DFT results

We ran r²SCAN on RuIr2Ga4 [I4/mmm] and found that its closest Ir–Ga contact distance is 2.58 Å and its closest Ru–Ga contact distance is 2.58 Å.
When MnNi₁₅Zn₄ [#123] is calculated with r²SCAN, the shortest Ni–Ni bond length is 2.49 Å, the closest Ni–Zn contact distance is 2.49 Å and the closest Mn–Ni contact distance is 2.50 Å.
We ran r²SCAN on Ag3Sn [I4/mmm] and found that its shortest Ag–Ag bond length is 2.98 Å and its closest Ag–Sn contact distance is 2.98 Å.
We ran r2SCAN+rVV10 on Ag2PdBr2Cl2 [Cmce] and found that its closest Pd–Cl contact distance is 2.32 Å, its closest Pd–Br contact distance is 2.45 Å and its closest Ag–Cl contact distance is 2.64 Å.
When Ge₂IrPt [#31] is calculated with r²SCAN, the closest Pt–Ge contact distance is 2.46 Å and the closest Ir–Ge contact distance is 2.48 Å.
We ran r²SCAN on KNaO₄S [#156] and found that its closest S–O contact distance is 1.46 Å, its closest Na–O contact distance is 2.29 Å and its closest K–O contact distance is 2.56 Å.
When Hf₂Mn [#12] is calculated with r²SCAN, the shortest Mn–Mn bond length is 2.72 Å and the closest Hf–Mn contact distance is 2.81 Å.
We ran r²SCAN on MnNi₅Zn₂ [#139] and found that its closest Mn–Ni contact distance is 2.49 Å, its shortest Ni–Ni bond length is 2.49 Å and its closest Ni–Zn contact distance is 2.51 Å.
When CoO₅PaSr [#15] is calculated with r2SCAN+U, the closest Co–O contact distance is 1.86 Å, the closest Pa–O contact distance is 2.14 Å and the closest Sr–O contact distance is 2.45 Å.
We ran r²SCAN on Mn₂Si [#71] and found that its shortest Mn–Mn bond length is 2.48 Å and its closest Mn–Si contact distance is 2.57 Å.
We ran r²SCAN on BiCa₆Si₂ [#71] and found that its shortest Si–Si bond length is 2.38 Å, its closest Ca–Si contact distance is 3.00 Å and its closest Ca–Bi contact distance is 3.31 Å.
We ran r²SCAN on O₄SeTl [#155] and found that its closest Se–O contact distance is 1.62 Å and its closest Tl–O contact distance is 2.26 Å.